Within DFT-r2SCAN, TaLaSrBaO6 (No. 146) is found to have an average electronic part of the relative permittivity of 4.196, a n∞ (orientational average) of 2.048 and an extraordinary minus ordinary refractive index of -0.028.